Computed values

Mo3S2SeTe3 (space group Cm), sheet, 2 layers by rVV10 (remark: doubtful) -> surface electron affinity 4.8 eV
SrZnAsF, (100) thin film, about 8 Å thick, with P for the outermost As by HSE06 hybrid DFT -> electron affinity 2.2 eV
SrGaAlSe₄(1 0 0) surface (space group P4/nbm), 11.5 Å film by r2SCAN+D3(BJ)-ATM -> surface electron affinity 3.7 eV
Ba2SbSnP (space group P21/m), (100) surface, 7.4 Å film by TM -> surface electron affinity 2.5 eV